Task: estimate the r2SCAN result for CaYAg₄ in Cmmm, No. 65.
Answer: interband imaginary permittivity ε″ at 3 eV 7.6 and interband imaginary permittivity ε″ at 5 eV 4.8

Task: estimate the r²SCAN shifted to the HSE06 gap result for Tl2U3HfO12 in R-3m.
Answer: direct absorption edge (α = 1 μm⁻¹) 4.10 eV, theoretical E_onset − E_g 0.46 eV, direct absorption edge (α = 10 μm⁻¹) 4.35 eV, 589 nm absorption coefficient due to k-conserving transitions 0.00 per μm and ideal PCE at 0.5 μm absorber thickness (direct transitions only) 0.1 %

Q: What does PBEsol give for CsLi₂As in Pmmn, No. 59 (remark: doubtful)?
A: The static dielectric constant ε_0 is 13.

Task: estimate the r2SCAN result for a neutral interstitial C atom in Ca₂La₂Ru in P4/mmm, No. 123 (30-atom cell).
Answer: DOS within ~0.4 eV of E_F 0.838 states/eV per atom

Q: What does HSE06 give for Al on Mg's site in CaMg(AsO4)F in C2/c?
A: The trap level E_t − E_v (−1/+1) is 5.19 eV and the trap depth E_c − E_t (−1/+1) is 1.13 eV.

Task: estimate the HSE06 result for hexagonal perovskite Ba₃TmRu₂O₉.
Answer: optical dielectric constant 5.64, optical refractive index 2.37, birefringence 0.532, reflectance in the transparent region below the gap 0.166 and high-frequency polarizability α_∞ 31.2 Å³ per formula unit

Task: estimate the GW (G0W0@r²SCAN) result for Mg3NF3 in Pm-3m.
Answer: theoretical smallest direct gap 7.05 eV, quasiparticle residue at the top of the valence band 0.81 and Z(CBM) 0.87

Q: What does r2SCAN give for a (001)-oriented surface of CuScSe₂ in C2/m, No. 12?
A: The valence band maximum below the vacuum level is 4.8 eV.

Task: estimate the PBEsol result for Cd₂Hg₂ZnS₅ in Imm2, No. 44.
Answer: VRH shear modulus G 19.10 GPa, Young's modulus (Voigt–Reuss–Hill average) 52.12 GPa, VRH Poisson's ratio 0.364, polycrystalline longitudinal sound velocity 3.876 km s⁻¹ and transverse wave speed c_T in a polycrystalline solid 1.791 km s⁻¹

Task: estimate the r2SCAN result for LaRuIr₂Al₄ in R3̄m, No. 166.
Answer: elastic stiffness C11 278 GPa, elastic stiffness C12 106 GPa, elastic stiffness C13 70.8 GPa, elastic stiffness C33 172 GPa, elastic stiffness C44 68.0 GPa and elastic stiffness C14 -28.5 GPa

Q: What does r²SCAN+U shifted to the HSE06 gap give for LaUO4 in R-3m?
A: The ordinary refractive index at 589 nm is 2.24 and the refractive index along the c axis at 589 nm is 2.27.

Q: What does r²SCAN+rVV10 give for CaZrO₃ (010) [Pnma]/SrP (101̄0) [P6̄2m], lattice match 2?
A: The interfacial work of separation is 1.27 J/m2, the shortest interatomic distance across the interface is 2.37 Å and the interfacial dipole is 0.137 eV.